Calculated properties

crystal & space group & theory & conventional cell volume (hexagonal axes) [Å³] & number of formula units Z & volume per atom [Å³] \\
\hline
CS14 & R-3m, No. 166 & PET-MAD-S 1.6+D3(BJ) (machine-learned potential) & 1155 & 3 & 25.68 \\